DFT results

compound; space group; functional; K0 [GPa]
Sc4MgRhCu2; R-3m; r2SCAN meta-GGA; 87
K2Ag2GeSe4; Fddd; r2SCAN+rVV10; 27